According to r²SCAN, Cr5Ge3 in #140 (T = 600 K) has a 50% thermal conductivity accumulation frequency at 100 nm grain size of 76 cm^-1 and a 90% thermal conductivity accumulation frequency at 100 nm grain size of 205 cm^-1.
At the r²SCAN level, CuAgBa4O6 in #63 (T = 300 K) shows a 50% thermal conductivity accumulation frequency at 100 nm grain size of 54 cm^-1 and a 90% thermal conductivity accumulation frequency at 100 nm grain size of 210 cm^-1.
At the r²SCAN+rVV10 level, BaCa2As2 in P-3m1 (at 300 K) shows a 50% thermal conductivity accumulation frequency at 100 nm grain size of 60 cm^-1 and a 90% thermal conductivity accumulation frequency at 100 nm grain size of 125 cm^-1.
According to r²SCAN, Al2GaP3 in #9 (T = 300 K) has a 50% thermal conductivity accumulation frequency at 100 nm grain size of 103 cm^-1 and a 90% thermal conductivity accumulation frequency at 100 nm grain size of 219 cm^-1.
According to r²SCAN, MgK2H4 in #139 (T = 300 K) has a 50% thermal conductivity accumulation frequency at 100 nm grain size of 75 cm^-1 and a 90% thermal conductivity accumulation frequency at 100 nm grain size of 214 cm^-1.
According to r²SCAN, FeCu2SiS4 in #121 (T = 600 K) has a 50% thermal conductivity accumulation frequency at 100 nm grain size of 50 cm^-1 and a 90% thermal conductivity accumulation frequency at 100 nm grain size of 116 cm^-1.
At the r²SCAN level, MgCaGe2O6 in #15 (T = 600 K) shows a 50% thermal conductivity accumulation frequency at 100 nm grain size of 86 cm^-1 and a 90% thermal conductivity accumulation frequency at 100 nm grain size of 284 cm^-1.
At the r²SCAN level, barium calcium tungsten oxide in #87 (T = 300 K) shows a 50% thermal conductivity accumulation frequency at 100 nm grain size of 111 cm^-1 and a 90% thermal conductivity accumulation frequency at 100 nm grain size of 363 cm^-1.
At the r²SCAN level, BiCsO2 in #15 (T = 300 K) shows a 50% thermal conductivity accumulation frequency at 100 nm grain size of 36 cm^-1 and a 90% thermal conductivity accumulation frequency at 100 nm grain size of 321 cm^-1.
According to r²SCAN, TaGa2SbO8 in #65 (T = 600 K) has a 50% thermal conductivity accumulation frequency at 100 nm grain size of 119 cm^-1 and a 90% thermal conductivity accumulation frequency at 100 nm grain size of 308 cm^-1.
According to r²SCAN+rVV10, InSbSe in Cm (at 300 K) has a 50% thermal conductivity accumulation frequency at 100 nm grain size of 41 cm^-1 and a 90% thermal conductivity accumulation frequency at 100 nm grain size of 75 cm^-1.
According to r²SCAN+U, Mn15O20Br6 in #225 (T = 300 K) (remark: These force constants put the top of the spectrum at 667 cm⁻¹, where frozen waves give 708, so the fit is doubtful) has a 50% thermal conductivity accumulation frequency at 100 nm grain size of 62 cm^-1 and a 90% thermal conductivity accumulation frequency at 100 nm grain size of 244 cm^-1.
At the r²SCAN+U level, Sr2MnB2O6 in #12 (T = 300 K) shows a 50% thermal conductivity accumulation frequency at 100 nm grain size of 78 cm^-1 and a 90% thermal conductivity accumulation frequency at 100 nm grain size of 242 cm^-1.
At the r²SCAN level, MgSiAsP in #24 (T = 600 K) shows a 50% thermal conductivity accumulation frequency at 100 nm grain size of 72 cm^-1 and a 90% thermal conductivity accumulation frequency at 100 nm grain size of 187 cm^-1.
According to r²SCAN+U, natalyite (VNaSi2O6) (T = 600 K) has a 50% thermal conductivity accumulation frequency at 100 nm grain size of 107 cm^-1 and a 90% thermal conductivity accumulation frequency at 100 nm grain size of 478 cm^-1.
At the r²SCAN+U level, NbMnMg2O6 in #1 (T = 300 K) shows a 50% thermal conductivity accumulation frequency at 100 nm grain size of 104 cm^-1 and a 90% thermal conductivity accumulation frequency at 100 nm grain size of 288 cm^-1.